First-principles data

| Crystal | Functional | Misfit strain for the best symmetry-preserving match to diamond(001) [%] | MCIA on diamond(001) (strain ≤ 2%) [Å²] | Misfit strain for the best simple symmetry-preserving match to diamond(001) [%] | Film strain on (001) diamond in the best-matching simple epitaxial relationship [%] |
|---|---|---|---|---|---|
| magnetite (Fe3O4) | r2SCAN | 14.8 | 177 | 14.8 | 14.8 |